First-principles data

TaNbAu₂ (P4/mmm); PET-OMat-S (machine-learned potential); volume of the conventional unit cell: 70.61 Å³; number of formula units Z: 1
FePO₄-II; hybrid DFT (HSE06); cell volume V: 260.9 Å³; number of formula units Z: 4
Ag2FeSnSeS3 (Pmn21); DFT (PBEsol) (remark: not the ground state); volume of the unit cell (Z = 2): 363.1 Å³
SrGaSn (P-6m2); DFT (r2SCAN); conventional cell volume (Z = 2): 172.3 Å³
BeB₂ (Cmcm); DFT (r2SCAN); cell volume (12 atoms): 92.16 Å³
Zn₅HgO₆ (C2/m); hybrid DFT (HSE06); cell volume V: 253.5 Å³; number of formula units Z: 2
CdS (P6₃mc); DFT-LDA; unit cell volume (16 atoms): 385.3 Å³
diamond-cubic Ge (Fd-3m); PET-OMAD-S (machine-learned potential); volume of the unit cell: 182.4 Å³; number of atoms in the cell: 8
Hg₃CrO₂F₆ (C2/m); r2SCAN+U+rVV10; unit cell volume: 359.5 Å³; number of formula units Z: 2; volume per atom: 14.98 Å³
LuFe₂Si₂ (I4/mmm); DFT (r2SCAN); volume of the unit cell (10 atoms): 149.6 Å³
SnMoS₄ (P6̄m2); optB88-vdW; conventional cell volume (6 atoms): 123.1 Å³; volume per atom: 20.52 Å³
AuCu₂ (P3̄m1); PET-OMat-S (machine-learned potential); cell volume V (Z = 1): 42.67 Å³